First-principles data

crystal & space group & case & theory & remark & result & measured \\
\hline
Rb2HgGeO4 & I-4, no. 82 & - & r2SCAN with spin–orbit coupling & - & spin splitting of the valence band 40 meV; spin splitting Δ$_{CB}$ 0.00 meV & - \\
ZrNF & R-3m & - & r²SCAN & - & energy above the convex hull 40 meV per atom; E$_{coh}$ 6.58 eV per atom; density 5.83 g/cm^3 & - \\
Y$_{2}$Fe$_{2}$Si$_{2}$B & No. 12 & - & r²SCAN & - & heat of formation -0.57 eV per atom & - \\
CsIn$_{3}$O$_{5}$ & No. 62 & - & r²SCAN & - & mean Bader atomic volume of cesium 32.3 Å^3; mean Bader atomic volume of indium 12.2 Å^3; mean Bader atomic volume of oxygen 14.5 Å^3 & - \\
kesterite Ag$_{2}$ZnSnS$_{4}$ & - & S-site N & r2SCAN with HSE06 band edges & - & PL band width W(300 K) for electron capture by the 0 state 0.24 eV & - \\
AgTiTeO$_{6}$ & No. 15 & - & r²SCAN & - & √⟨u²⟩ per Cartesian component for Ag at 298 K 0.086 Å; √⟨u²⟩ per Cartesian component for Ti at 298 K 0.084 Å; √⟨u²⟩ per Cartesian component for Te at 298 K 0.071 Å; √⟨u²⟩ per Cartesian component for O at 298 K 0.089 Å & - \\
VPd$_{4}$Au & No. 47 & - & r2SCAN with spin–orbit coupling & - & magnetocrystalline anisotropy constant 0.35 MJ/m³; E$_{MAE}$ 0.20 meV per magnetic atom & - \\
ScPd$_{5}$Cu$_{2}$ & No. 55 & - & r²SCAN & - & nearest-neighbour bond length d(Sc–Pd) 2.65 Å; nearest-neighbour bond length d(Pd–Cu) 2.66 Å & - \\
La$_{3}$Si$_{4}$ & No. 71 & - & r²SCAN & the magnetic order is undecided & magnetic moment per atom 0.09 μB/atom & - \\
C$_{7}$H$_{6}$CuIN$_{4}$ & No. 5 & p-type conduction & r2SCAN with spin–orbit coupling & The undoped crystal's own electrons and holes change the coefficient by 10 μV/K or more up to 10¹⁸ per cm³ at 900 K, and the second set's often at heavier doping and lower temperature too. Those values hang on the gap, and on giving electrons and holes the same relaxation time. r2SCAN usually makes a gap too narrow. HSE06 gives these bands a gap of 2.79 eV; The holes are so heavy that they may hop rather than move in bands, which the calculation assumes & Seebeck coefficient (1e+18 cm⁻³ doping, 900 K) 755 μV K⁻¹; Seebeck coefficient (1e+19 cm⁻³ doping, 900 K) 584 μV K⁻¹; Seebeck coefficient (1e+20 cm⁻³ doping, 900 K) 385 μV K⁻¹; Seebeck coefficient (1e+21 cm⁻³ doping, 900 K) 184 μV K⁻¹ & - \\
Ni$_{2}$Cu$_{3}$ & No. 166 & - & DFT-LDA & - & magnetic moment per atom 0.00 μB/atom & - \\
shandite-type Co$_{3}$InSnS$_{2}$ & - & - & r²SCAN & - & elastic stiffness C11 230 GPa; elastic stiffness C12 69.7 GPa; elastic stiffness C13 61.3 GPa; elastic stiffness C33 183 GPa; elastic stiffness C44 68.4 GPa; elastic stiffness C14 -15.0 GPa & - \\
WOCl$_{4}$ & No. 79 & - & vdW-DF-cx & without LO-TO splitting & maximum zone-center phonon frequency (no LO-TO splitting) 766 cm^-1 & - \\
rock-salt NaF & - & - & optB86b-vdW & - & shear modulus (isotropic average) 32.8 GPa; Young's modulus of a randomly oriented polycrystal 80.2 GPa; isotropic transverse contraction ratio 0.222; c$_{11}$ 106 GPa; c$_{12}$ 19.3 GPa; c$_{13}$ 19.3 GPa & shear modulus = 31.3 GPa (298 K, Hill average of single-crystal elastic constants, ultrasonic), Young's modulus = 76 GPa, Poisson's ratio = 0.24 (cubic, 293 K, polycrystal average from single-crystal data), C11 = 97 GPa (295 K), C12 = 24.4 GPa (rock-salt) \\
GaSnS2 & I4/mcm & - & r²SCAN & - & ω$_{p}$ 3.58 eV; root mean square (RMS) electron velocity on the Fermi surface 6.64 ×10⁵ m/s; bulk resistivity × electron mean free path 29.0 ×10⁻¹⁶ Ω m²; lowest plasma frequency ω$_{p}$ 2.27 eV; ħω_p (max) 5.31 eV; resistivity × MFP along the best axis 16.8 ×10⁻¹⁶ Ω m² & - \\
amorphous Mg$_{0.61}$Ta$_{0.32}$Ni$_{0.07}$ & - & - & r²SCAN & a learned potential made the glass; the alloy has partly unmixed; some cells are partly ordered; this method failed its lab check & overall thermal conductivity λ at 300 K 5.71 W/m·K; electronic contribution to the thermal conductivity at 300 K 5.24 W/m·K; phonon thermal conductivity at 300 K 0.48 W/m·K & - \\
BiInSn$_{2}$Te$_{4}$ & No. 119 & - & r2SCAN+rVV10 & - & mean atomic volume 31.8 Å3/atom & - \\
CuGa$_{3}$P$_{2}$Te$_{2}$ & No. 115 & at the lattice parameters of CuGa$_{3}$P$_{2}$Se$_{2}$ & HSE & - & lowest optical-branch frequency at the BZ center (negative for an imaginary mode) 36.28 cm^-1 & - \\
Sn$_{2}$TiO$_{4}$ & No. 135 & - & GGA-PBEsol & - & lowest optical-branch frequency at the BZ center (negative for an imaginary mode) 24.68 cm^-1 & - \\
Cu$_{7}$S$_{3}$Cl$_{4}$(14$\bar{5}$0) surface & No. 146 & - & r²SCAN & - & surface energy σ 0.31 J/m2 & - \\
Fe$_{2}$MoO$_{4}$ & No. 12 & - & r2SCAN+U & - & energy above the convex hull 0.0 meV per atom; density 5.64 g/cm^3 & - \\
antiperovskite AgFe3N & - & - & r²SCAN & - & interband imaginary permittivity ε″ at 3 eV 16; interband imaginary permittivity ε″ at 5 eV 9.4 & - \\
FePt$_{6}$In & No. 123 & - & r²SCAN & - & mean Bader effective charge Q$_{B}$ of Fe 1.08 e; mean Bader effective charge Q$_{B}$ of Pt -0.37 e; mean Bader effective charge Q$_{B}$ of In 1.12 e & - \\
CoAlGe & No. 62 & - & r²SCAN & - & compression modulus 136 GPa & - \\
La$_{4}$Si$_{2}$O$_{7}$Se$_{3}$ & No. 141 & Se-on-O antisite, 8e Wyckoff site, (x, y, z) = (0, 0.25, 0.14) & r2SCAN with HSE06 band edges & - & full width at half maximum of the emission band at 300 K for hole capture at charge -2 0.68 eV & - \\
BaMgAsF & No. 129 & Ba-site Nd & r2SCAN with HSE06 band edges & further charges may be stable & zero-phonon line for hole capture in charge state 0 1.96 eV; lattice relaxation energy for hole capture by the 0 charge state 0.36 eV; average phonon energy ⟨ħω⟩ for hole trapping at a defect of charge 0 34 meV; lower bound on the Huang–Rhys factor S for hole capture in charge state 0 10.4; classical barrier height E$_{b}$ for nonradiative h⁺ capture at q = 0 1.82 eV; PL peak position for radiative hole capture by the 0 charge state 1.61 eV & - \\
L12 VIr$_{3}$ & - & uniaxially strained by +1.5% along [001] & SevenNet-l3i5 (machine-learned potential) & - & lowest optical-branch frequency at the BZ center (negative for an imaginary mode) 82.06 cm^-1 & - \\
Na$_{4}$UMo$_{4}$O$_{16}$ & No. 88 & - & r2SCAN+U & - & V$_{zz}$ at the Na nucleus 1.04 ×10²¹ V/m²; asymmetry parameter η of the Na EFG tensor 0.62; Na quadrupolar coupling magnitude 2.61 MHz; highest NQR transition frequency for Na 1.38 MHz; V$_{zz}$ at the Mo nucleus 3.77 ×10²¹ V/m²; asymmetry parameter η of the Mo EFG tensor 0.64 & - \\
Sc$_{5}$GeSb$_{2}$ & No. 62 & - & r²SCAN & - & volume magnetization μ$_{0M}$ 0.088 T; spin polarization at E$_{F}$ 0.0 % & - \\
YAgO2 & P63/mmc & - & r²SCAN & - & nearest-neighbour bond length d(Ag–O) 2.06 Å; nearest-neighbour bond length d(Y–O) 2.28 Å & - \\
Ni2Al5 & P63/mmc & - & r²SCAN & - & calculated bandgap energy 0.00 eV & - \\
Y7Rh3 & P63mc & dilute Cu solute & r²SCAN & it replaces Rh & heat of solution ΔH$_{sol}$ at the solubility limit 0.31 eV; volume change ΔV 1.7 Å³ per solute atom & - \\